With r2SCAN+rVV10, we obtain for K4HgSb2 in R-3m a vibrational entropy (50 K) of 80.5 J/(mol K), a vibrational entropy (100 K) of 171.5 J/(mol K), a vibrational entropy (200 K) of 282.8 J/(mol K), a vibrational entropy (298 K) of 350.7 J/(mol K), a vibrational entropy (600 K) of 471.8 J/(mol K) and a vibrational entropy (1000 K) of 560.7 J/(mol K).

Calculations on Au8Zn2Sb in C2/m with r2SCAN meta-GGA yield an energy above hull of 53 meV/atom, a cohesive energy of 3.05 eV/atom, a states at Fermi level of 0.27 per eV per atom, an unenhanced Sommerfeld coefficient of 7.0 mJ/(mol K²), a density of 15.41 g/cm³ and a formation energy with spin-orbit coupling of -0.061 eV/atom.

With PBEsol+DMFT, we obtain for BaRuO3 (barium ruthenate) in P63mc an electronic heat capacity coefficient γ of 22.695 mJ/(mol K²).

Calculations on LaIrO4 in P21/c with r2SCAN meta-GGA yield an energy above hull of 37 meV/atom, a cohesive energy of 5.79 eV/atom, a states at Fermi level of 0.25 per eV per atom, an unenhanced Sommerfeld coefficient of 3.60 mJ/(mol K²), a density of 8.24 g/cm³ and a formation energy with spin-orbit coupling of -2.078 eV/atom.

With r2SCAN meta-GGA, we obtain for Th2Hg in I4/mcm an energy above hull of 0.0 meV/atom, a cohesive energy of 4.32 eV/atom, a states at Fermi level of 1.05 per eV per atom, an unenhanced Sommerfeld coefficient of 7.44 mJ/(mol K²), a density of 12.42 g/cm³ and a formation energy with spin-orbit coupling of -0.261 eV/atom.

Calculations on CaAl3 in P63/mmc with r2SCAN meta-GGA yield an energy above hull of 12 meV/atom, a cohesive energy of 3.47 eV/atom, a states at Fermi level of 0.42 per eV per atom, an unenhanced Sommerfeld coefficient of 4.00 mJ/(mol K²) and a density of 2.47 g/cm³.

Calculations on melt-quenched amorphous Ni65Zn35 with r2SCAN meta-GGA (remark: a learned potential made the glass; some cells are partly ordered) yield a vibrational entropy at 300 K of 3.86 k_B per atom and a zero-point energy of 33.5 meV/atom.

With r2SCAN meta-GGA, we obtain for AgCr2S4 in C2/m an energy above hull of 47 meV/atom, a cohesive energy of 3.85 eV/atom, a states at Fermi level of 0.40 per eV per atom, an unenhanced Sommerfeld coefficient of 6.51 mJ/(mol K²) and a density of 4.39 g/cm³.

Calculations on TaRu5Si4 in P4/mmm ((110) biaxial strain, ε = +1.5%) with PBEsol+DMFT yield an electronic heat capacity coefficient γ of 8.05 mJ/(mol K²).

With PBEsol+DMFT, we obtain for the (100) surface of Fe4ZnGa in C2/m (7.0 Å thick film) an electronic heat capacity coefficient γ of 57.420 mJ/(mol K²).

Calculations on TiRuNiAl in F-43m with DFT (PBEsol) yield a lowest optical phonon at the zone centre (negative if imaginary) of 196.8 cm⁻¹, a mean linear thermal expansion coefficient at 300 K of 8.366 10⁻⁶/K, a mean Grüneisen parameter at 300 K of 1.742, a heat capacity at constant pressure at 300 K of 93.16 J/(mol K) and an entropy at 298.15 K of 106.72 J/(mol K).

Calculations on the (10-10) surface of MgNi3 in P63/mmc (8.9 Å thick film) with PBEsol+DMFT yield an electronic heat capacity coefficient γ of 50.16 mJ/(mol K²).

Calculations on Y5Si4 in P21/c with r2SCAN meta-GGA yield an energy above hull of 18 meV/atom, a cohesive energy of 5.19 eV/atom, a states at Fermi level of 0.60 per eV per atom, an unenhanced Sommerfeld coefficient of 12.69 mJ/(mol K²) and a density of 4.39 g/cm³. As measured, Y5Si4 (phase not stated) has a density of 4.51 g/cm³ (X-ray).

With r2SCAN meta-GGA, we obtain for ZrFeGe2 in Pbam an energy above hull of 9 meV/atom, a cohesive energy of 5.01 eV/atom, a states at Fermi level of 0.46 per eV per atom, an unenhanced Sommerfeld coefficient of 4.36 mJ/(mol K²) and a density of 7.64 g/cm³.

With PBEsol+DMFT, we obtain for PdCo2PtSn2 in P3m1 an electronic heat capacity coefficient γ of 27.072 mJ/(mol K²).

Calculations on NiRuIr2 in Pmmm with r2SCAN meta-GGA yield an energy above hull of 33 meV/atom, a cohesive energy of 6.30 eV/atom, a states at Fermi level of 0.99 per eV per atom, an unenhanced Sommerfeld coefficient of 9.32 mJ/(mol K²), a density of 17.14 g/cm³ and a formation energy with spin-orbit coupling of -0.014 eV/atom.

Calculations on Zr2FeIn in P4/mmm with PBEsol+DMFT yield an electronic heat capacity coefficient γ of 18.852 mJ/(mol K²).

Calculations on AgAuZn6 in R-3 with r2SCAN meta-GGA yield an energy above hull of 35 meV/atom, a cohesive energy of 1.97 eV/atom, a states at Fermi level of 0.23 per eV per atom, an unenhanced Sommerfeld coefficient of 4.24 mJ/(mol K²), a density of 9.57 g/cm³ and a formation energy with spin-orbit coupling of -0.079 eV/atom.

With r2SCAN meta-GGA, we obtain for Cs2BiWO4(PO4) in Ibca an isochoric heat capacity (50 K) of 91 J/(mol K), an isochoric heat capacity (100 K) of 151 J/(mol K), an isochoric heat capacity (200 K) of 211 J/(mol K), an isochoric heat capacity (298 K) of 246 J/(mol K), an isochoric heat capacity (600 K) of 295 J/(mol K) and an isochoric heat capacity (1000 K) of 312 J/(mol K).

Calculations on LaO(NO3) (lanthanum oxynitrate) in Pcca with r2SCAN+rVV10 yield an isochoric heat capacity (50 K) of 24.0 J/(mol K), an isochoric heat capacity (100 K) of 54.6 J/(mol K), an isochoric heat capacity (200 K) of 84.6 J/(mol K), an isochoric heat capacity (298 K) of 102.0 J/(mol K), an isochoric heat capacity (600 K) of 128.4 J/(mol K) and an isochoric heat capacity (1000 K) of 140.4 J/(mol K).

With r2SCAN+U, we obtain for K3Co2F7 in C2 an isochoric heat capacity (50 K) of 67 J/(mol K), an isochoric heat capacity (100 K) of 161 J/(mol K), an isochoric heat capacity (200 K) of 241 J/(mol K), an isochoric heat capacity (298 K) of 269 J/(mol K), an isochoric heat capacity (600 K) of 292 J/(mol K) and an isochoric heat capacity (1000 K) of 296 J/(mol K).

Calculations on Mg2VO4 in I41/amd with r2SCAN+U yield a vibrational entropy (50 K) of 2.1 J/(mol K), a vibrational entropy (100 K) of 15.4 J/(mol K), a vibrational entropy (200 K) of 59.5 J/(mol K), a vibrational entropy (298 K) of 104.3 J/(mol K), a vibrational entropy (600 K) of 206.5 J/(mol K) and a vibrational entropy (1000 K) of 291.2 J/(mol K).

Calculations on La8SiSe4S3 in R-3m with r2SCAN+rVV10 yield an energy above hull of 6 meV/atom, a cohesive energy of 5.86 eV/atom, a states at Fermi level of 0.47 per eV per atom, an unenhanced Sommerfeld coefficient of 17.8 mJ/(mol K²) and a density of 5.88 g/cm³.

Calculations on Ca5Bi3O in I4/mcm with r2SCAN+rVV10 yield an energy above hull of 19 meV/atom, a cohesive energy of 3.95 eV/atom, a states at Fermi level of 0.31 per eV per atom, an unenhanced Sommerfeld coefficient of 6.57 mJ/(mol K²), a density of 5.54 g/cm³ and a formation energy with spin-orbit coupling of -1.545 eV/atom.